{"formula": "Ag2ZnSiSe4", "sg": "I-4, #82", "xc": "r2SCAN", "mean static permittivity": 9.8, "mean polar phonon [meV]": 25, "mean phonon [meV]": 19}
{"formula": "Sc2Ti2Sn2N", "sg": "I4/mmm, #139", "xc": "r2SCAN", "states at the Fermi level [per eV per atom]": 0.68}
{"formula": "LuOF", "sg": "R-3m, #166", "xc": "HSE06+BSE", "remark": "doubtful", "binding energy of the lowest direct exciton [eV]": 0.888, "refractive index at 589 nm with excitons": 1.892}
{"formula": "Gd2H4Te", "sg": "R-3m", "xc": "HSE06", "calculated band gap [eV]": 1.96}
{"formula": "YCu2Al", "sg": "P63/mmc", "xc": "r2SCAN", "states at the Fermi level per eV per atom of its element (Y 4d)": 1.05, "states at the Fermi level per eV per atom of its element (Cu 3d)": 0.12, "states at the Fermi level per eV per atom of its element (Al 3p)": 0.56}
{"formula": "Co4GaAlSn2", "sg": "Pmmm, #47", "xc": "HSE12s", "remark": "doubtful", "lowest optical phonon at the zone centre (negative if imaginary) [cm⁻¹]": -94.10}
{"formula": "HgCd2S3", "sg": "Cc", "case": "Ni on Cd's site, site 4a at 0.5 0.08 0.5, in the growth that favours it most", "xc": "r2SCAN+rVV10 with HSE06 band edges", "formation energy with Fermi level in mid gap [eV]": 0.54}
{"formula": "NaPO3", "sg": "P-1", "case": "interstitial O", "xc": "r2SCAN with HSE06 band edges", "zero phonon line (electron capture at charge -1) [eV]": 3.90, "relaxation energy (electron capture at charge -1) [eV]": 3.06}
{"formula": "Mg3SiO4F2 norbergite", "xc": "r2SCAN", "energy above hull [meV/atom]": 0.0, "cohesive energy [eV/atom]": 5.61, "density [g/cm³]": 3.21, "observed": "density 3.194 g/cm³ (norbergite, 298 K, X-ray diffraction)"}
{"formula": "β-Ga2O3 (-201)/ZrNi2Ga interface", "xc": "r2SCAN", "interface energy [J/m²]": -1.22}
{"formula": "Ba4ZrV3O12", "sg": "C2, #5", "xc": "r2SCAN+U", "field gradient Vzz (Zr) [×10²¹ V/m²]": -2.72, "field gradient's asymmetry (Zr)": 0.57, "quadrupole coupling size (Zr) [MHz]": 11.6, "highest NQR line (Zr) [MHz]": 3.29}
{"formula": "(110) Y2PdGe surface", "sg": "P21/m, #11", "case": "d_slab = 10.0 Å", "xc": "optB88-vdW", "remark": "doubtful: it includes the strain energy of another functional's geometry", "surface energy [J/m²]": 1.64}
{"formula": "DyAgTe2", "sg": "P-421m", "xc": "r2SCAN", "powder d [pm/V]": 2.65, "largest d with pump and harmonic polarised alike [pm/V]": 3.62, "Miller ratio [pm/V]": 0.004}
{"formula": "LaBiAl2O6", "sg": "R3", "case": "+2% biaxial strain in the (0001) plane", "xc": "MACE-MPA-0 (machine-learned potential)", "volume [Å³ per atom]": 11.7}
{"formula": "GeSi2S6", "sg": "C2/c, #15", "case": "negative charge carriers (e⁻)", "xc": "HSE06 + SOC", "highest power factor over relaxation time (with a coefficient of at least 100 microvolt per K, 300 K) [×10¹⁰ W/(m K² s)]": 7.2}
{"formula": "Ba2InSbAs", "sg": "P21/m", "xc": "r2SCAN+rVV10", "field gradient Vzz (In) [×10²¹ V/m²]": -11.2, "field gradient's asymmetry (In)": 0.43, "quadrupole coupling size (In) [MHz]": 209, "highest NQR line (In) [MHz]": 34.3, "field gradient Vzz (Sb) [×10²¹ V/m²]": -17.3, "field gradient's asymmetry (Sb)": 0.67}
{"formula": "KNaY2F8", "sg": "Pmmm, #47", "xc": "r2SCAN", "electron effective mass [electron masses]": 0.71}
{"formula": "FrGdW2O8", "sg": "C2/c", "xc": "r2SCAN+U", "distance to the next valence band of its spin [eV]": 0.09}
{"formula": "Hg", "sg": "P6/mmm, #191", "xc": "r2SCAN", "colour CIELAB (L*)": 80, "colour CIELAB (a*)": 0.00, "colour CIELAB (b*)": -6, "colour CIELAB (C*)": 6}
{"formula": "(100) C7H9Cl4Hg2NO surface", "sg": "P-1, #2", "case": "terminated by H2Cl over CCl, H, C, C, N and Hg2C3H3", "xc": "r2SCAN+rVV10", "surface energy [J/m²]": 0.18}
{"formula": "Y2AgIn", "sg": "Fm-3m", "xc": "r2SCAN", "plasma energy [eV]": 2.9, "root mean square Fermi speed [×10⁶ m/s]": 0.37, "coupling weighted logarithmic mean phonon energy [meV]": 7.3, "coupling weighted root mean square phonon energy [meV]": 10, "lambda times mean square phonon energy [meV²]": 39, "phonon energy below which half of lambda lies [meV]": 5.9}
{"formula": "CaAl4S7", "sg": "Pmn21", "case": "Si on Al's site, site 4b at 0.12 0.65 0.22", "xc": "DD-RSH-CAM", "transition level above valence band (+1/-1) [eV]": 3.94, "transition level below conduction band (+1/-1) [eV]": 1.56}
{"formula": "Sr-åkermanite (Sr2MgSi2O7)", "case": "temperature: 300 K", "xc": "r2SCAN", "frequency below which heat is carried in 100 nm grains (50%) [cm-1]": 69, "frequency below which heat is carried in 100 nm grains (90%) [cm-1]": 384}
{"formula": "Ca2Mg(BO3)2", "sg": "R-3m, #166", "xc": "r2SCAN", "quadrupole coupling size (Mg) [MHz]": 3.37, "highest NQR line (Mg) [MHz]": 1.01, "field gradient Vzz (B) [×10²¹ V/m²]": 2.84, "field gradient's asymmetry (B)": 0.00, "quadrupole coupling size (B) [MHz]": 2.78, "highest NQR line (B) [MHz]": 1.39}